Ag4AuSb [#6] was studied in r2SCAN, where its theoretical band gap equals 0.0 eV.

Within HSE06, Ag4ScSr2YZn2 [#21] is found to have a theoretical band gap of 0.0 eV.

Within r2SCAN, Mg2MoO6Zn [#146] is found to have a theoretical band gap of 2.6 eV.

Within r²SCAN+rVV10, AuBr2K3 [#139] is found to have a theoretical band gap of 3.3 eV.

YbPt [Pm-3m] (+2.4% biaxial strain in the (111) plane) was studied in r2SCAN, where its theoretical band gap equals 0.0 eV.

Within HISS, a (110) slab of AuO [#14] (slab thickness = 14.0 Å) is found to have a theoretical band gap of 0.7 eV.

chalcopyrite AlCuS2 [#122] was studied in an optimally tuned hybrid with spin-orbit coupling, where its theoretical band gap equals 3.5 eV. Measurements on it find a band gap of 3.6 eV (direct).

Within N12-SX, zinc-blende ZnSe [F-43m] is found to have a theoretical band gap of 2.5 eV. When it is measured, the band gap is 2.67 eV (cubic, 300 K).

CsCaVO4 [P21/m] was studied in r2SCAN, where its theoretical band gap equals 4.4 eV.

Within PBEsol, NiSn2 [#225] is found to have a theoretical band gap of 0.0 eV.

MoN2Ta [#150] was studied in HSEsol+SOC, where its theoretical band gap equals 0.0 eV.

Within M06-2X, FNbO3Tl2 [#107] (uniaxially strained by -1% along [100]) is found to have a theoretical band gap of 5.9 eV.